{"compound": "monoclinic CoIrNi₂CuAl₅", "space_group": "Pm, no. 6", "method": "SevenNet-0 (machine-learned potential)", "conventional cell volume (Z = 1) [Å³]": 127.0}
{"compound": "orthorhombic TiTaAl₄", "space_group": "Imma, no. 74", "method": "DFT-PBE", "cell volume [Å³]": 385.4, "number of formula units Z": 4}